First-principles data

Q: What does r2SCAN give for ordered Ge0.9Si0.1 in Imm2?
A: The volume of the unit cell is 450.2 Å³ and the number of atoms in the cell is 20.

Task: estimate the PBEsol result for Zn2CdHg3Te6 in Cm.
Answer: volume of the unit cell 772.1 Å³ and number of atoms in the cell 24

Q: What does HSE06 give for NbAu in Cmme?
A: The volume of the unit cell is 140.0 Å³, the number of atoms in the cell is 8 and the volume per atom is 17.50 Å³.

Task: estimate the r2SCAN+D4 result for niobium(IV) telluride in R-3c.
Answer: volume of the unit cell (hexagonal axes, 126 atoms) 3636 Å³ and volume per atom 28.86 Å³

Q: What does mBEEF give for Nb2Fe3Sn2 in R3m?
A: The volume of the unit cell (hexagonal axes, Z = 3) is 320.0 Å³.

Task: estimate the PBEsol result for Cs2HgSn3Se8 in P2_12_12_1.
Answer: volume of the unit cell 1844 Å³ and number of formula units Z 4

Q: What does LDA give for Ba2ZnO2BrCl in Cm?
A: The volume of the unit cell (14 atoms) is 305.9 Å³.

Task: estimate the PBE+U result for NaFeP2O7 in P2_1.
Answer: volume of the unit cell (22 atoms) 276.5 Å³ and volume per atom 12.57 Å³